Calculated properties

Formula  Symmetry  Case  Theory  Result
tetragonal AgAuSiTe<sub>4</sub>Zn  I-4, no. 82  temperature: 300, mass of: Au, mass: 108.0  Boltzmann equation in r²SCAN, with Au's mass set to 108  average frequency-normalised phonon broadening at 300 K from Boltzmann transport in r2SCAN with a modified mass for one element 8.93 %
monoclinic Cr<sub>2</sub>K<sub>2</sub>MnS<sub>6</sub>  C2/m, no. 12  temperature: 300, mass of: K, mass: 300.0  Boltzmann equation in r²SCAN, with K's mass set to 300  average frequency-normalised phonon broadening at 300 K from Boltzmann transport in r2SCAN with a modified mass for one element 1.34 %; relative coherence contribution to the lattice thermal conductivity at 300 K (BTE, r2SCAN, one element's mass changed) 4.12 %; four-phonon scattering fraction for heat-carrying modes at 300 K from the Boltzmann transport equation with r2SCAN and an altered atomic mass for one element 9.5 %; phonon MFP at 50% κ<sub>L</sub> accumulation at 300 K from the r2SCAN BTE with the atomic mass of one element modified 17.1 nm
cubic Rb<sub>2</sub>Sb<sub>6</sub>Sn<sub>2</sub>Zn<sub>3</sub>  I-43m, no. 217  temperature: 300, mass of: Rb, mass: 39.1  Boltzmann equation in r²SCAN, with Rb's mass set to 39.1  average frequency-normalised phonon broadening at 300 K from Boltzmann transport in r2SCAN with a modified mass for one element 1.87 %